At the DFT (r2SCAN) level, Cu2HgSnTeS3 (Cm) shows a constant-volume heat capacity (Cv, 50 K) of 76.0 J/(mol K), a constant-volume heat capacity (Cv, 100 K) of 131.2 J/(mol K), a constant-volume heat capacity (Cv, 200 K) of 175.2 J/(mol K), a constant-volume heat capacity (Cv, 298 K) of 187.2 J/(mol K), a constant-volume heat capacity (Cv, 600 K) of 196.8 J/(mol K) and a constant-volume heat capacity (Cv, 1000 K) of 198.4 J/(mol K).

At the DFT (r2SCAN) level, CaMgVO4F (C2/c) shows a constant-volume heat capacity (Cv, 50 K) of 20.8 J/(mol K), a constant-volume heat capacity (Cv, 100 K) of 62.4 J/(mol K), a constant-volume heat capacity (Cv, 200 K) of 120.8 J/(mol K), a constant-volume heat capacity (Cv, 298 K) of 149.6 J/(mol K), a constant-volume heat capacity (Cv, 600 K) of 182.4 J/(mol K) and a constant-volume heat capacity (Cv, 1000 K) of 192.8 J/(mol K).

At the r2SCAN+rVV10 level, monoclinic ordered AgInTe$_{1.5}$S$_{0.5}$ (C2, no. 5) shows a constant-volume heat capacity (Cv, 50 K) of 49.6 J/(mol K), a constant-volume heat capacity (Cv, 100 K) of 76.4 J/(mol K), a constant-volume heat capacity (Cv, 200 K) of 92.0 J/(mol K), a constant-volume heat capacity (Cv, 298 K) of 96.0 J/(mol K), a constant-volume heat capacity (Cv, 600 K) of 98.8 J/(mol K) and a constant-volume heat capacity (Cv, 1000 K) of 99.6 J/(mol K).

According to DFT (r2SCAN), Li2CoSnS4 (Pc) has a constant-volume heat capacity (Cv, 50 K) of 40.8 J/(mol K), a constant-volume heat capacity (Cv, 100 K) of 90.4 J/(mol K), a constant-volume heat capacity (Cv, 200 K) of 152.0 J/(mol K), a constant-volume heat capacity (Cv, 298 K) of 175.2 J/(mol K), a constant-volume heat capacity (Cv, 600 K) of 192.8 J/(mol K) and a constant-volume heat capacity (Cv, 1000 K) of 196.8 J/(mol K).

At the DFT (r2SCAN) level, La3BeSbS7 (P63) shows a constant-volume heat capacity (Cv, 50 K) of 83 J/(mol K), a constant-volume heat capacity (Cv, 100 K) of 173 J/(mol K), a constant-volume heat capacity (Cv, 200 K) of 250 J/(mol K), a constant-volume heat capacity (Cv, 298 K) of 274 J/(mol K), a constant-volume heat capacity (Cv, 600 K) of 293 J/(mol K) and a constant-volume heat capacity (Cv, 1000 K) of 296 J/(mol K).

At the DFT (r2SCAN) level, tetragonal NpPS$_4$ (I4$_1$/acd, no. 142) shows a constant-volume heat capacity (Cv, 50 K) of 38.4 J/(mol K), a constant-volume heat capacity (Cv, 100 K) of 76.8 J/(mol K), a constant-volume heat capacity (Cv, 200 K) of 113.4 J/(mol K), a constant-volume heat capacity (Cv, 298 K) of 129.0 J/(mol K), a constant-volume heat capacity (Cv, 600 K) of 143.4 J/(mol K) and a constant-volume heat capacity (Cv, 1000 K) of 147.6 J/(mol K).

According to DFT (r2SCAN), rhombohedral Sc$_3$SnS$_6$ (R$\bar{3}$, no. 148) has a constant-volume heat capacity (Cv, 50 K) of 47 J/(mol K), a constant-volume heat capacity (Cv, 100 K) of 128 J/(mol K), a constant-volume heat capacity (Cv, 200 K) of 203 J/(mol K), a constant-volume heat capacity (Cv, 298 K) of 227 J/(mol K), a constant-volume heat capacity (Cv, 600 K) of 243 J/(mol K) and a constant-volume heat capacity (Cv, 1000 K) of 247 J/(mol K).

At the DFT (r2SCAN) level, orthorhombic Rb$_3$AuGe$_4$ (Pmmn, no. 59) shows a constant-volume heat capacity (Cv, 50 K) of 112.8 J/(mol K), a constant-volume heat capacity (Cv, 100 K) of 161.6 J/(mol K), a constant-volume heat capacity (Cv, 200 K) of 188.0 J/(mol K), a constant-volume heat capacity (Cv, 298 K) of 193.6 J/(mol K), a constant-volume heat capacity (Cv, 600 K) of 198.4 J/(mol K) and a constant-volume heat capacity (Cv, 1000 K) of 199.2 J/(mol K).